Cs2FeH8 [I-42m], reaction: emptying_H2 by the RPA on a reaction (on r2SCAN's orbitals) => RPA mean reaction energy for full H2 release 0.25 eV per molecule